Computed values

## HgPtSeTe in P4/mmm
DFT (r2SCAN) results
cell volume V: 89.62 Å³
number of formula units Z: 1

## CGe₂LaMo₂ in P4/mmm
DFT (r2SCAN) results
unit-cell volume: 102.0 Å³
number of formula units Z: 1
volume per atom: 17.00 Å³

## C₄H₆N₂Te₂Ge in Pmmn
rVV10 results
unit cell volume: 481.1 Å³
number of atoms in the cell: 30
volume per atom: 16.04 Å³

## BGaSbTi₆ in P-6
SevenNet-0 (machine-learned potential) results
unit cell volume: 144.8 Å³
number of atoms in the cell: 9

## Ir₃NiRu in P2₁/m
DFT (r2SCAN) results
unit-cell volume (10 atoms): 134.5 Å³

## LaPtSb in Cmcm
MACE-MPA-0 (machine-learned potential) results
unit cell volume: 313.0 Å³
number of formula units Z: 4
volume per atom: 26.08 Å³

## CaN₇ in R-3m
DFT (r2SCAN) results
conventional cell volume (hexagonal axes, Z = 6): 1027 Å³
volume per atom: 21.40 Å³

## CGa₂V₃ in P4₁32
DFT (r2SCAN) results
conventional cell volume: 288.0 Å³
number of formula units Z: 4
volume per atom: 12.00 Å³

## Ca₃Pd₂ in R-3
DFT (r2SCAN) results
volume of the unit cell (hexagonal axes, 45 atoms): 1164 Å³

## orthorhombic ZnSb in Pbca
vdW-DF2 results
volume of the conventional unit cell (16 atoms): 477.4 Å³
volume per atom: 29.84 Å³

## C4H3As3 in Pc
r2SCAN+D3(BJ) results
cell volume V (20 atoms): 331.1 Å³

## Ni₂Pt in P-3m1
PET-OMat-S (machine-learned potential) results
volume of the unit cell: 38.13 Å³
number of atoms in the cell: 3

## CuGe₂Hf in P4/nmm
DFT (r2SCAN) results
cell volume V: 128.7 Å³
number of formula units Z: 2

## AgAl₆In₂Zn in Amm2
BEEF-vdW results
cell volume: 404.1 Å³
number of formula units Z: 2

## BaAg2GeS3Se in P21
hybrid DFT (HSE06) results
volume of the unit cell (16 atoms): 398.1 Å³

## CuFeISe in P3m1
r2SCAN+rVV10 results
cell volume: 96.44 Å³
number of atoms in the cell: 4
volume per atom: 24.11 Å³

## rock-salt scandium(III) nitride
DFT (LDA) results
volume of the conventional unit cell (8 atoms): 86.99 Å³
volume per atom: 10.87 Å³

## La3ZnIn2 in P4/mmm
SevenNet-l3i5 (machine-learned potential) results
unit cell volume: 177.4 Å³
number of formula units Z: 1

## α-manganese(II) molybdate
PET-OMATPES (a learned potential that was trained on r2SCAN), at its own relaxed structure and not DFT's results
unit cell volume (Z = 8): 671.0 Å³

## In₃N₇Sc₃Y in R3m
DFT (r2SCAN) results
unit cell volume (hexagonal axes, 42 atoms): 519.2 Å³

## LuNi4Cd in F-43m
MACE-MPA-0 (machine-learned potential) results
cell volume V (24 atoms): 339.9 Å³

## MgTl3 in Pm-3m
DFT (r2SCAN) results
conventional cell volume (Z = 1): 108.4 Å³
volume per atom: 27.11 Å³

## BiCdF₆Li in P3
optB88-vdW results
cell volume V: 111.5 Å³
number of atoms in the cell: 9
volume per atom: 12.39 Å³

## zinc-blende mercury(II) sulfide
AM05 results
conventional cell volume (8 atoms): 210.0 Å³
volume per atom: 26.25 Å³

## Na₂S₆Si₂Zn in Cc
DFT (r2SCAN) results
cell volume: 983.0 Å³
number of formula units Z: 4

## HfN₄Sc₄ in I4/m
DFT (r2SCAN) results
cell volume: 230.4 Å³
number of formula units Z: 2
volume per atom: 12.80 Å³

## Mn₃Ti₂Zr₃ in Cm
DFT (r2SCAN) results
unit cell volume: 1449 Å³
number of atoms in the cell: 80

## ordered Sn₀.₂₅Ge₀.₁₂₅Si₀.₆₂₅ in P3m1
r2SCAN-L results
cell volume: 191.1 Å³
number of atoms in the cell: 8
volume per atom: 23.88 Å³

## C₃Ti₂W in Cm
HSE12 results
volume of the unit cell: 125.8 Å³
number of atoms in the cell: 12

## Ga4NP2Sb in P-4m2
TM results
unit cell volume (8 atoms): 155.0 Å³

## WAu5 in Cmmm
PET-OMat-S (machine-learned potential) results
unit cell volume: 211.4 Å³
number of formula units Z: 2

## Ba₂O₆SnTi in Amm2
PET-OMat-S (machine-learned potential) results
unit cell volume: 283.9 Å³
number of formula units Z: 2